DFT results

Compound	Space group	Theory	Volume [Å³/atom]
Cd<sub>2</sub>BeSSe<sub>2</sub>	P3m1, trigonal	r2SCAN	19.4
Sb2S2Se	R3m	PBEsol+D3(BJ)	23.2
SnCr<sub>2</sub>Rb<sub>2</sub>Se<sub>6</sub>	C2/m, monoclinic	r²SCAN+rVV10	27.2
BaHfAs<sub>2</sub>O<sub>8</sub>	P-3, trigonal	r2SCAN	15.5